Computed values

NiPt2Sn6 (Immm) by DFT-r2SCAN => unit cell volume 393.8 Å³, number of formula units Z 2
PbBi2SnO6 (R3) by SevenNet-l3i5 (machine-learned potential) => unit cell volume (hexagonal axes, Z = 3) 491.9 Å³, volume per atom 16.40 Å³
Al4As4GaP (Imm2) by DFT-PBEsol => unit cell volume (20 atoms) 447.1 Å³, volume per atom 22.36 Å³
Ag2SSnTe2 (P3m1) by PET-MAD-S 1.6 (machine-learned potential) => unit cell volume 147.1 Å³, number of atoms in the cell 6
B2EuHoNi8 (P6/mmm) by PBE+U => unit cell volume (12 atoms) 150.8 Å³
Na2Sn5Zn (C2) by DFT-r2SCAN => unit cell volume (16 atoms) 453.9 Å³, volume per atom 28.37 Å³
Ge2Ni9Sc (P4/mmm) by DFT-r2SCAN => unit cell volume 137.6 Å³, number of atoms in the cell 12
4H-gold (P63/mmc) by PET-OMat-S (machine-learned potential) => unit cell volume 71.84 Å³, number of atoms in the cell 4
Al5Ni (C2/m) by EAM (force field) => unit cell volume 175.1 Å³, number of formula units Z 2, volume per atom 14.59 Å³
Cl6Cs2GeSr (Fm-3m) by r2SCAN+rVV10 => unit cell volume 1288 Å³, number of formula units Z 4
S2SeTe3Zn6 (P31m) by DFT (LDA) => unit cell volume 285.5 Å³, number of formula units Z 1
Ca4IrSn (C2/c) by DFT-r2SCAN => unit cell volume (24 atoms) 713.3 Å³